Calculated properties

Ti2Co4ZnAl in P4/mmm was studied in OFR2, where its density of states within about 0.2 eV of the Fermi level equals 0.568 states/eV per atom.

Within DFT (PBEsol), Ag7Pb3 in C2/m is found to have a density of states within about 0.2 eV of the Fermi level of 0.320 states/eV per atom, a shear modulus (Hill average) of 15.30 GPa, a Young's modulus (Hill average) of 43.15 GPa, a Poisson's ratio (Hill average) of 0.410, a longitudinal speed of sound in a polycrystal of 2.961 km/s and a transverse speed of sound in a polycrystal of 1.157 km/s.

Au2Ga2C3 in R3m was studied in revTPSS, where its density of states within about 0.2 eV of the Fermi level equals 0.400 states/eV per atom.

Within SG4, NbPt in Pmma (+5.4% shear strain between [010] and [001]) is found to have a density of states within about 0.2 eV of the Fermi level of 0.850 states/eV per atom, a mean Fermi velocity of 4.000 10⁵ m/s, an energy relative to the unstrained cell of 11.64 meV/atom and a shear stress of 4.179 GPa.

Sc4NS3 in Cmmm was studied in LDA (VWN), where its density of states within about 0.2 eV of the Fermi level equals 0.380 states/eV per atom.

Within DFT-LDA, WAg in Pm-3m (at 12 GPa) is found to have a density of states within about 0.2 eV of the Fermi level of 1.157 states/eV per atom and a mean Fermi velocity of 3.991 10⁵ m/s.

Mo2Cu in I4/mmm was studied in DFT (r2SCAN), where its density of states within about 0.2 eV of the Fermi level equals 1.025 states/eV per atom, its mean Fermi velocity equals 2.815 10⁵ m/s, its Drude plasma energy (mean over directions) equals 4.850 eV, its Drude plasma energy (in the basal plane) equals 4.910 eV, its Drude plasma energy (along c) equals 4.727 eV and its resistivity times mean free path, ρλ (mean over directions) equals 7.998 10⁻¹⁶ Ω m².

Nb3Pt4 in I4/mmm was studied in DFT (PBEsol), where its density of states within about 0.2 eV of the Fermi level equals 0.639 states/eV per atom, its shear modulus (Hill average) equals 69.02 GPa, its Young's modulus (Hill average) equals 189.3 GPa, its elastic constant C11 equals 291.8 GPa, its elastic constant C12 equals 268.7 GPa and its elastic constant C13 equals 170.1 GPa.

Co3Pd in Pmmn was studied in DFT (PBEsol), where its density of states within about 0.2 eV of the Fermi level equals 0.709 states/eV per atom, its spin polarisation near the Fermi level equals -57.82 %, its shear modulus (Hill average) equals 100.3 GPa, its Young's modulus (Hill average) equals 262.2 GPa, its largest spin moment on one atom equals 1.791 μB and its Poisson's ratio (Hill average) equals 0.307.

the Ba2N2At (010) surface in C2/c (t_film = 6.6 Å) was studied in HISS, where its density of states within about 0.2 eV of the Fermi level equals 0.264 states/eV per atom.

Within LDA (VWN), Sr4AuGa in P4/mmm is found to have a density of states within about 0.2 eV of the Fermi level of 0.911 states/eV per atom.

Mn2Pd3Ni3 in Pmmm was studied in DFT (PBEsol), where its density of states within about 0.2 eV of the Fermi level equals 0.964 states/eV per atom, its spin polarisation near the Fermi level equals -7.00 %, its shear modulus (Hill average) equals 88.76 GPa, its Young's modulus (Hill average) equals 229.7 GPa, its largest spin moment on one atom equals 3.500 μB and its Poisson's ratio (Hill average) equals 0.294.

BaRh2Cu3 in P6/mmm (at the lattice parameters of BaRh2Zn3) was studied in optB88-vdW, where its density of states within about 0.2 eV of the Fermi level equals 1.010 states/eV per atom.

Within DFT (r2SCAN), EuFeCoP2 in I-4m2 is found to have a density of states within about 0.2 eV of the Fermi level of 0.524 states/eV per atom, a spin polarisation near the Fermi level of 23.97 % and a largest spin moment on one atom of 6.833 μB.

δ′-Ti2N in I41/amd (+2% biaxial strain in the (001) plane, other dimensions held) was studied in rSCAN, where its density of states within about 0.2 eV of the Fermi level equals 0.451 states/eV per atom.

Within vdW-DF-cx, MgRh2 in Fd-3m is found to have a density of states within about 0.2 eV of the Fermi level of 1.063 states/eV per atom.